With r²SCAN+rVV10 with HSE06 band edges, we obtain for S vacancy in AsS2 (space group P21) (site 2a at 0.4 0.82 0.25, in the growth that favours it most) (remark: further charges may be stable; From another starting structure this defect rearranged the whole cell, so a lower form exists, its energies are upper limits, and its levels may be wrong) a defect formation energy at mid-gap of 0.20 eV.
With r²SCAN+rVV10 with HSE06 band edges, we obtain for Sn at the As position in cubic InAs (space group F-43m, No. 216) (at the chemical potential limit most favorable to the defect) (remark: further charges may be stable) a defect formation energy at mid-gap of 0.97 eV.
With r²SCAN with HSE06 band edges, we obtain for interstitial K in diamond cubic Si (space group Fd-3m) (in the growth that favours it most) a defect formation energy at mid-gap of 5.03 eV.
Calculations on a missing Mg atom in Mg1 Se2 Zn1 (space group Pna2_1, No. 33) (at the chemical potential limit most favorable to the defect) with r²SCAN+rVV10 with HSE06 band edges yield a defect formation energy at mid-gap of 1.35 eV.
With r²SCAN+rVV10 with HSE06 band edges, we obtain for Tm at the Ti position in 1T-TiS2 (at the chemical potential limit most favorable to the defect) (remark: further charges may be stable) a defect formation energy at mid-gap of 1.21 eV.
With r²SCAN with HSE06 band edges, we obtain for Se at the P position in Ca1 P1 (space group P-62m, No. 189) (4h site at (1/3, 2/3, 0.2), under growth conditions most favorable to the defect) (remark: further charges may be stable) a defect formation energy at mid-gap of 1.02 eV.
With r²SCAN with HSE06 band edges, we obtain for F at the O position in Hf1 O4 Zr1 (space group Cmmm, No. 65) (4g site at (0.3, 0, 0), under growth conditions most favorable to the defect) (remark: further charges may be stable) a defect formation energy at mid-gap of -1.48 eV.
With r²SCAN with HSE06 band edges, we obtain for W at the Ta position in Pd3 Se8 Ta2 (space group Pbam, No. 55) (at the chemical potential limit most favorable to the defect) a defect formation energy at mid-gap of 0.39 eV.